Q: What does DFT (r2SCAN) give for KGdP4O12 (P21/c)?
A: The net moment is 0.4 μB/atom.

Q: What does r2SCAN+U give for Ti2Cr3Mn3O16 (P1, No. 1)?
A: The energy above hull is 101 meV/atom and the density is 4.40 g/cm³.